Crystal, Space group, Theory, Remark, Result
BaGd₂B₁₈ (barium gadolinium boride), P4/mmm, PBE+U, -, total magnetic moment 0.00 μB per formula unit
RuNi₂Cu₂ intermetallic, C2/m, GGA-PBE, another spin order may be lower, total magnetic moment 2.09 μB per formula unit
Fe₂GaB₂ (iron gallium boride), P2/m, OFR2, another spin order may be lower, total magnetic moment 2.80 μB per formula unit
Fe₃Co₄ intermetallic, I4/mmm, r²SCAN, -, net moment 15.99 μB/formula unit
trimanganese silicide, I4/mmm, r²SCAN, -, net magnetic moment 1.09 μB/formula unit
Ti2RhPt9, P4/mmm, r²SCAN, -, magnetic moment 0.00 μB per formula unit
Cu2ZnO2, P41212, HSEsol, -, net moment per formula unit 0.00 μB
NbCrPt₅ intermetallic, Cm, r²SCAN, -, magnetic moment per formula unit 0.00 μB
LiAgMnBr4, P2/m, r²SCAN+U+rVV10, -, total magnetic moment 0.00 μB/formula unit
epsilon-cobalt monosilicide, -, r²SCAN, -, magnetic moment 0.00 μB/formula unit
Ba2Cu4Zr3S10, C2/m, GGA-PBEsol, -, total magnetic moment 0.00 μB per formula unit
potassium hexafluoroiodate, R-3, r²SCAN, -, total spin moment 0.00 μB per formula unit
Ti₃HCl₅, Cm, rev-vdW-DF2, -, magnetic moment per formula unit 0.00 μB
PdCo₂B (palladium cobalt boride), Pnma, SCAN, another spin order may be lower, magnetic moment per formula unit 2.94 μB
RuPBr, P-6m2, r²SCAN, another spin order may be lower, net moment per formula unit 1.93 μB
MgLa₂MoO₆ (magnesium lanthanum molybdenum oxide), R-3, r²SCAN, another spin order may be lower, net magnetic moment 2.0 μB/formula unit
MnIrGa intermetallic, I-4m2, r²SCAN, -, total magnetic moment 0.00 μB per formula unit
Ba₂CeCdO₅ (barium cerium cadmium oxide), Ima2, r²SCAN, -, total magnetic moment 0.00 μB/formula unit
Sr2LaAu, P4mm, r²SCAN, -, net moment per formula unit 0.00 μB
KOsCl₆ (potassium osmium chloride), C2/m, r²SCAN+rVV10, -, total magnetic moment 0.00 μB/formula unit
CdGa₄Bi₄S (cadmium gallium bismuth sulfide), R3m, r²SCAN+rVV10, -, total magnetic moment 0.00 μB/formula unit
Nb2PdSn2, Pbcm, r²SCAN, -, total magnetic moment 0.00 μB per formula unit
CeNiAl₄Ge₂ (cerium nickel aluminum germanide), R-3m, r²SCAN, -, total spin moment 0.04 μB per formula unit
Fe3Co2, Fmmm, GGA-PBEsol, another spin order may be lower, total magnetization per formula unit 10.60 Bohr magnetons
GdHg₃ intermetallic, P6₃/mmc, GGA-PBEsol, the magnetic order is undecided, magnetic moment 7.14 μB per formula unit
LaCo intermetallic, P6₃/mmc, PBEsol+SOC, doubtful; other calculations of this phase find no net moment, total magnetic moment 0.52 μB per formula unit
Pd₁₅InB₈ (palladium indium boride), Cm, r²SCAN, -, magnetic moment per formula unit 0.00 μB
Zr₄Fe₆CoSi₆ (zirconium iron cobalt silicide), Im-3m, GGA-PBE, another spin order may be lower, total magnetization per formula unit 4.91 Bohr magnetons
TaNbCo6, Fm-3m, r²SCAN, -, total magnetic moment per formula unit 3.64 μB
FeGeS₂, Pmn2₁, r²SCAN+rVV10, -, total magnetic moment per formula unit 0.00 μB
AgNi₂AlO₆ (silver nickel aluminum oxide), C2/m, r²SCAN, -, total magnetic moment per formula unit 0.00 μB
CsHgBi intermetallic, P6₃/mmc, r²SCAN+rVV10, -, magnetic moment 0.00 μB per formula unit